r2SCAN predicts that monoclinic CoNi2 in No. 12 has an E_above_hull of 28 meV atom⁻¹, an E_coh of 4.67 eV per atom, a N(E_F) of 0.98 per eV per atom, a bare Sommerfeld coefficient of 6.93 mJ/(mol K²) and a ρ of 9.24 g/cc.
r2SCAN gives tetragonal RbEu4F10 in No. 139 an E_above_hull of 0.0 meV atom⁻¹, an E_coh of 5.23 eV per atom, a N(E_F) of 1.08 per eV per atom, a bare Sommerfeld coefficient of 38.1 mJ/(mol K²) and a ρ of 5.81 g/cc.
PET-OMAD-S (machine-learned potential) gives trigonal GaAlSb2 in No. 156 a lowest zone-center optical phonon frequency (negative if imaginary) of 43.51 cm⁻¹, an orientation-averaged linear thermal expansion coefficient α_L(300 K) of 4.623 ppm/K, a linear thermal expansion coefficient perpendicular to the c axis at 300 K of 5.942 ppm/K, an α_c at 300 K of 1.984 ppm/K, a mode-averaged Grüneisen parameter at T = 300 K of 0.508 and an isobaric heat capacity at 300 K of 93.48 J/(mol K).
r2SCAN+rVV10 predicts that glassy Te0.83Si0.17 (remark: a learned potential made the glass) has a phonon entropy at 300 K of 5.60 k_B per atom and a ZPVE of 23.6 meV atom⁻¹.
r2SCAN gives Ti5Si2P2 in Cmce an E_above_hull of 0.0 meV atom⁻¹, an E_coh of 5.47 eV per atom, a N(E_F) of 0.31 per eV per atom, a bare Sommerfeld coefficient of 6.57 mJ/(mol K²) and a ρ of 4.41 g/cc.
PBEsol+DMFT predicts that Nb2AuC in R-3m has a Sommerfeld parameter γ of 5.360 mJ/(mol K²).
r2SCAN predicts that monoclinic Mg2Ag5Au5 in No. 12 has an E_above_hull of 46 meV atom⁻¹, an E_coh of 3.12 eV per atom, a N(E_F) of 0.25 per eV per atom, a bare Sommerfeld coefficient of 7.2 mJ/(mol K²), a ρ of 12.49 g/cc and a formation energy E_f calculated with spin–orbit coupling (SOC) of -0.216 eV per atom.
r2SCAN gives Sc2AlGe2 in Immm an E_above_hull of 24 meV atom⁻¹, an E_coh of 4.60 eV per atom, a N(E_F) of 0.47 per eV per atom, a bare Sommerfeld coefficient of 5.60 mJ/(mol K²) and a ρ of 4.72 g/cc.
r2SCAN gives orthorhombic BaGa2 in No. 74 an E_above_hull of 36 meV atom⁻¹, an E_coh of 3.11 eV per atom, a N(E_F) of 0.15 per eV per atom, a bare Sommerfeld coefficient of 1.05 mJ/(mol K²) and a ρ of 5.93 g/cc.
r2SCAN predicts that tetragonal LaZrGe in No. 139 has an E_above_hull of 38 meV atom⁻¹, an E_coh of 5.25 eV per atom, a N(E_F) of 0.61 per eV per atom, a bare Sommerfeld coefficient of 4.32 mJ/(mol K²) and a ρ of 6.44 g/cc.
PBEsol+DMFT predicts that Ba3Nb2TiO9 in P-3m1 has a Sommerfeld parameter γ of 14.82 mJ/(mol K²).
r2SCAN, harmonic, at constant volume gives Ba2ScSbO6 in Fm-3m a harmonic vibrational heat capacity at 298 K calculated with r2SCAN of 202 J/(mol K).